## Pnma MoO$_{3}$(100) grown on Fm$\bar{3}$m HoN(100)
r2SCAN+rVV10 with HSE06 band edges results
remark: 4f levels left out
VBO (MoO$_{3}$ relative to HoN): -2.44 eV
CBO (MoO$_{3}$ relative to HoN): -0.07 eV